First-principles data

Formula  Space group  Method  Δn  Optical refractive index  observed
trigonal sodium silver tantalum nitride (NaAgTa2N4)  P-3m1, no. 164  HSE06, of the electrons alone, at long wavelengths  0.771  2.851  -
monoclinic ordered AgAlSe0.5S1.5  C2, no. 5  B3LYP, of the electrons alone, at long wavelengths  0.074  2.255  -
rhombohedral scandium iridium oxide (Sc6IrO12)  R-3, no. 148  HSE06, on the structure from r2SCAN, of the electrons alone, at long wavelengths  0.061  2.288  -
calcite-type ScBO3  R-3c  r2SCANh, of the electrons alone, at long wavelengths  0.077  1.856  refractive index 1.78 (calcite type, along c)
orthorhombic BeSiP2  Pna2_1, no. 33  r2SCAN, of the electrons alone, at long wavelengths  0.046  2.962  -
orthorhombic TiGeWO6  Cmmm, no. 65  HSE06, on the structure from r2SCAN, of the electrons alone, at long wavelengths  1.304  2.842  -
rhombohedral zinc manganese titanium oxide (ZnMnTi2O6)  R3, no. 146  HSE06, on the structure from r2SCAN+U, of the electrons alone, at long wavelengths  0.186  2.228  -
orthorhombic sodium lithium beryllium fluoride (NaLiBeF4)  Pnma, no. 62  r2SCAN, of the electrons alone, at long wavelengths  0.010  1.343  -